Compound  Symmetry  Theory  Result
Zn5Te4S  R3m  r2SCAN meta-GGA  volume of the conventional unit cell (hexagonal axes) 802.8 Å³; number of formula units Z 3; volume per atom 26.76 Å³
CuO  P42/mmc  r2SCAN meta-GGA  volume of the conventional unit cell 43.36 Å³; number of formula units Z 2